Within GGA-PBEsol, rhombohedral Cl₆Na₂PbSn (R3) is found to have a lowest zone-centre optic mode frequency (negative when imaginary) of 52.67 1/cm, a direction-averaged optical dielectric constant of 3.775, a mean long-wavelength refractive index of 1.943 and a birefringence Δn (ne − no) of 0.000.
tetragonal FeMg₃Y₄ (P4/mmm) was studied in r²SCAN, where its average volume per atom equals 26 Å3/atom.
Ti-site vanadium in cubic As₃Ti₄ (I4̄3d) (1 in 16) was studied in HSE, where its D(E) averaged from about 0.4 eV below to about 0.4 eV above EF equals 0.567 states/eV per atom.
Within r²SCAN+rVV10, Ba2SnSe3F2 (Pnma) (remark: without LO-TO splitting) is found to have a maximum zone-center phonon frequency (no LO-TO splitting) of 319 1/cm.
Within r²SCAN+U+rVV10, FeRu2(CO)6Cl6·8H2O (P-1) is found to have a saturation magnetization of 0.082 T.
Within r²SCAN+rVV10, rhombohedral MoSeTe (R3m) is found to have an exfoliation energy normalised by in-plane area of 24.0 meV/Å^2, an energy per atom required to isolate a layer from the bulk of 81 meV atom⁻¹, an E_exf (lower-energy stacking) of 24.3 meV/Å^2, an electrostatic potential step across the monolayer of 0.79 eV and a layer thickness between outermost atomic planes of 3.45 Å.
orthorhombic GeMoS₄Ti (Pbcm) was studied in r²SCAN+rVV10, where its heat of formation equals -0.9 eV/atom.
rhombohedral CaF₆MnNa₂ (R3) was studied in r²SCAN+U, where its magnetic moment per atom equals 0.5 μB/atom.
Within MACE-MPA-0 (machine-learned potential), monoclinic CuMn₂Se₄ (C2/m) is found to have a heat of formation of -0.4 eV/atom.
Within HSE, CuHf2F11 (C2/c) is found to have a computed electronic band gap of 2.9 eV.
Within r²SCAN shifted to the HSE06 gap+SOC, monoclinic BiNaO₁₂P₄ (P2₁/c) is found to have a refractive index nb at 589 nm of 1.70, a principal refractive index at 589 nm (4° from a) of 1.72 and a refractive index n for 589 nm light polarised almost normal to the a–b plane of 1.75.
Within r²SCAN, tetragonal AgAl₇Ca₂ (P4̄m2) (remark: metallic, and in good metals electrons carry most of the heat) is found to have a Wiedemann–Franz estimate of κe at room temperature of 51 W/(m·K), a bulk modulus divided by modulus of rigidity of 1.69, a speed of longitudinal sound waves of 6.17 km/s, a transverse sound velocity of 3.55 km/s, a vm of 3.94 km/s, a ΘD of 427 K and a minimum lattice thermal conductivity of 0.98 W/(m·K).
cubic BiRh₂Sc (Fm3̄m) was studied in r²SCAN, where its R at λ = 450 nm equals 51 %, its R at λ = 550 nm equals 44 %, its R at λ = 633 nm equals 45 % and its R at λ = 650 nm equals 46 %.
monoclinic Al₂S₂Se₂Zn (C2) was studied in the Wannier-Mott model (on r²SCAN's masses and permittivity) (remark: by the Wannier-Mott model), where its computed electron–hole binding energy counted in the optical gap E_opt equals 0.10 eV.
Within r²SCAN+U, KFePtO4 (P-1) is found to have a magnetic moment per atom of 0.0 μB/atom.
A pair made of a H interstitial defect and Al-site Be in zinc-blende aluminium arsenide was studied in r²SCAN (remark: Be_Al–H_i(-2) is lower with its parts further apart), where its metastable charge-state transition level (−/2−) referenced to the VBM equals 0.81 eV.
Within r²SCAN, tetragonal AlMn₂Si₃Sn₃ (I4mm) is found to have a magnetic moment per atom of 0.0 μB/atom.
cubic CuMoNbZr (F4̄3m) was studied in GGA-PBEsol, where its lowest zone-centre optic mode frequency (negative when imaginary) equals 157.0 1/cm, its electron-phonon coupling constant λ equals 0.551 and its electron mean free path at room temperature equals 3.647 nm.
Within r²SCAN, monoclinic C₃Ta₂V₂ (C2/m) is found to have a dNN(V–C) of 2.03 Å and a dNN(Ta–C) of 2.14 Å.
monoclinic AsNi₈Si₂ (C2/m) was studied in r²SCAN, where its unscreened Drude plasma frequency ħω_p equals 4.01 eV, its lowest bare plasma energy over all polarisations equals 3.21 eV, its lowest plasmon energy equals 19.53 eV, its −ε′/ε″ (633 nm) equals 0.21, its solar energy absorption of an opaque layer equals 41 % and its visible light transmittance of a 10 nm film equals 29 %.
Within r²SCAN+rVV10, monoclinic BaPPt (P2₁/c) is found to have a C11 of 83.0 GPa, a C12 of 45.2 GPa, a C13 of 64.7 GPa, a C22 of 149 GPa, a C23 of 82.4 GPa and a C33 of 124 GPa.
Within GGA-PBEsol, tetragonal InN₄Sc₂Y (I4̄m2) is found to have a lowest zone-centre optic mode frequency (negative when imaginary) of 138.0 1/cm.
Ba3Ga3N5 (P-1) was studied in r²SCAN, where its computed smallest direct gap equals 1.78 eV.
Within r²SCAN, tetragonal ordered Cd₀.₅Zn₀.₅SiAs₂ (I4̄) (at 300 K) is found to have an intragranular κ_lat along the a axis (grain size 100 nm) of 4.8 W/(m·K), an intragranular κ_lat along the b axis (grain size 100 nm) of 4.8 W/(m·K) and a κL along c in a single 100 nm grain of 3.4 W/(m·K).